Pb3GeSi4C4Sn4 (space group C2) was studied in PBEsol (remark: doubtful: it relaxed to a cell whose proportions differ from the given one's by over 8%), where its unit cell volume equals 639.7 Å³ and its number of atoms in the cell equals 32. TiNb2V2N5 (space group P3m1) was studied in PET-OMAD-S (machine-learned potential), where its cell volume V equals 95.46 Å³ and its number of formula units Z equals 1. Within PBEsol, Ta3Nb3As2P4 (space group Cm, monoclinic) is found to have a conventional cell volume of 384.6 Å³ and a number of atoms in the cell of 24. Within r2SCAN, Ni2RhPtZn4 (space group I4/mmm, tetragonal) is found to have a cell volume of 201.9 Å³ and a number of atoms in the cell of 16. Within B3LYP, BaLa2In2Se7 (space group Pbam, orthorhombic) is found to have a unit cell volume of 711.8 Å³ and a number of formula units Z of 2. Cs2CdGe3Se8 (space group P2_12_12_1, orthorhombic) was studied in PBEsol, where its unit-cell volume (Z = 4) equals 1730 Å³. parascandolaite (potassium trifluoromagnesate) was studied in PBEsol, where its conventional cell volume (5 atoms) equals 63.27 Å³. Within r2SCAN, RhAgCuAl5 (space group P3m1) is found to have a unit cell volume (8 atoms) of 123.5 Å³ and a volume per atom of 15.44 Å³. HfMoC2 (space group R3m, rhombohedral) was studied in r2SCAN, where its unit cell volume (hexagonal axes) equals 136.9 Å³ and its number of formula units Z equals 3. MgCN2 (magnesium carbodiimide) (space group I-42d, tetragonal) was studied in r2SCAN, where its cell volume V (32 atoms) equals 441.3 Å³. In4(P2S6)3 (space group P2_1/c, monoclinic) was studied in revTPSS (remark: it relaxed far from the starting structure), where its cell volume equals 1566 Å³ and its number of formula units Z equals 2. CaAg2Sn (space group P4/mmm, tetragonal) was studied in r2SCAN, where its volume of the conventional unit cell equals 88.75 Å³ and its number of atoms in the cell equals 4. Within r2SCAN, CuGaSi2O6 (space group C2/c, monoclinic) is found to have a volume of the unit cell of 416.0 Å³ and a number of atoms in the cell of 40. SrYAl4 (space group I-4m2, tetragonal) was studied in r2SCAN, where its unit cell volume equals 298.2 Å³ and its number of formula units Z equals 2. NaCl-type strontium monoxide was studied in PET-OMat-S (machine-learned potential), where its unit cell volume equals 140.9 Å³ and its number of atoms in the cell equals 8. Sb (elemental antimony) (space group P6/mmm, hexagonal) was studied in PBEsol, where its cell volume (1 atom) equals 27.88 Å³.